GeSiC2 (P-4m2), (110) surface
functional: r2SCAN+rVV10
surface ionization energy: 5.52 eV

CrPdAs (P-62m)
functional: r²SCAN
mean combined spin moment of each Cr atom and the polarization it induces: 3.17 Bohr magnetons

Rb₄Ac₃PuS₈ (#166)
functional: r2SCAN+rVV10
plutonium site moment: 4.78 Bohr magnetons

Ca₂BiVO₆ (#36)
functional: r²SCAN
remark: signs depend on the cell's orientation
electronic EO coefficient r13^el: 0.45 pm/V
electronic EO coefficient r23^el: 0.45 pm/V
electronic EO coefficient r33^el: -0.88 pm/V
electronic EO coefficient r42^el: 0.39 pm/V
electronic EO coefficient r51^el: 0.38 pm/V